DFT results

Ca2CuAg [Amm2] | r2SCAN | shear modulus μ 17.9 GPa | Young's modulus E 46.7 GPa | negative ratio of transverse to axial strain 0.30 | mass per unit volume 4.13 g/cm³ | bulk modulus (K) 39.1 GPa | elastic anisotropy (universal index) 0.39
BaGaGeH [P3m1], electrons | r2SCAN+SOC (remark: The undoped crystal's own electrons and holes change the coefficient by 10 μV/K or more up to 10¹⁸ per cm³ at 900 K, and the second set's often at heavier doping and lower temperature too. Those values hang on the gap, and on giving electrons and holes the same relaxation time. r2SCAN usually makes a gap too narrow. HSE06 gives these bands a gap of 0.81 eV) | Seebeck coefficient at 300 K and a carrier concentration of 1e+18 cm⁻³ -175 μV K⁻¹ | Seebeck coefficient at 300 K and a carrier concentration of 1e+19 cm⁻³ -92 μV K⁻¹ | Seebeck coefficient at 300 K and a carrier concentration of 1e+20 cm⁻³ -98 μV K⁻¹